Computed values

With DFT-r2SCAN, we obtain for Tm₃Cu₄Ge₄ (Immm, No. 71) (temperature: 1480, phases: both) an enthalpy of fusion at 1480 K from ab initio molecular dynamics of 352 kJ/mol, a (V_liq − V_cryst)/V_cryst at T = 1480 K from ab initio MD of 8.9 %, an AIMD melt density at 1480 K of 8.05 g/cc, an atomic diffusivity D_avg (melt, 1480 K, AIMD) of 1.2 10⁻⁵ cm²/s, an AIMD DOS at EF of the melt at 1480 K of 0.42 per eV and atom and an AIMD crystal volume at 1480 K of 18.11 Å^3/atom.